Calculated properties

| compound | space group | theory | remark | result |
|---|---|---|---|---|
| Mg4SrO5 | R-3m | r2SCAN | - | magnetic moment per formula unit 0.00 μB |
| ScNiF6 | R-3 | optB86b-vdW | other calculations of this phase find no net moment | net moment 1.00 μB/formula unit |
| Pd5Ni | P-62m | HSEsol | - | magnetic moment 2.99 μB/formula unit |
| manganese hexafluorozirconate | R-3 | r2SCAN | other calculations of this phase find no net moment | net magnetic moment 5.00 μB/formula unit |
| chalcopyrite zinc silicon phosphide | - | r²SCAN+rVV10 | - | net magnetisation per formula unit 0.00 μ_B |
| L12 Co3Ti | Pm-3m | r2SCAN | doubtful | magnetic moment per formula unit 2.80 μB |
| FeCu6O8 | Fm-3m | r²SCAN+U | - | total magnetic moment 4.00 μB/formula unit |
| BiZrY | I4/mmm | r²SCAN+rVV10 | - | total magnetization 0.00 μB per formula unit |